Computed values

| Crystal | Space group | Method | Result |
|---|---|---|---|
| rhombohedral NbTaCN | #160 | DFT (PBEsol) | cell volume (hexagonal axes) 129.8 Å³; number of formula units Z 3 |
| trigonal AlGa₂AsSb₂ | #156 | PET-OMat-S (machine-learned potential) | cell volume V 168.5 Å³; number of atoms in the cell 6; volume per atom 28.08 Å³ |
| cubic ZnNaCs₂F₆ | #225 | AM05 | unit-cell volume 679.1 Å³; number of atoms in the cell 40 |
| titanium nitride | - | DFT (PBEsol) | cell volume V 74.85 Å³; number of atoms in the cell 8; volume per atom 9.356 Å³ |
| orthorhombic In₂YbSe₄ | #66 | r²SCAN+rVV10 | unit cell volume (28 atoms) 747.6 Å³ |
| orthorhombic Rb₃Te | #62 | DFT (r2SCAN) | conventional cell volume 901.1 Å³; number of atoms in the cell 16 |
| ScPtZn | Cmcm | r²SCAN+D3(BJ)+SOC | unit-cell volume (12 atoms) 201.1 Å³; volume per atom 16.75 Å³ |
| monoclinic ThP₂ | #11 | DFT (r2SCAN) | volume of the unit cell 273.4 Å³; number of formula units Z 4 |
| InTi₂C MAX phase | - | BEEF-vdW | conventional cell volume 122.0 Å³; number of formula units Z 2; volume per atom 15.25 Å³ |
| hexagonal ZnRbAs | #194 | hybrid DFT (HSE06) | cell volume V 174.1 Å³; number of atoms in the cell 6 |
| CsMoCl4 | Amm2 | r²SCAN+U | unit cell volume (Z = 2) 392.4 Å³ |
| TiRu2Al | P4/mmm | DFT (PBEsol) | conventional cell volume 54.79 Å³; number of formula units Z 1; volume per atom 13.70 Å³ |
| tetragonal lithium boron nitride | #122 | DFT (r2SCAN) | volume of the conventional unit cell 162.2 Å³; number of formula units Z 4 |
| rhombohedral AgLaO₂ | #166 | r²SCANh | cell volume (hexagonal axes, 12 atoms) 232.7 Å³ |
| tetragonal Ni₆FeZr | #123 | EAM (force field) | cell volume V 93.98 Å³; number of atoms in the cell 8; volume per atom 11.75 Å³ |
| hexagonal titanium aluminide | #187 | EAM (force field) | conventional cell volume 33.16 Å³; number of atoms in the cell 2; volume per atom 16.58 Å³ |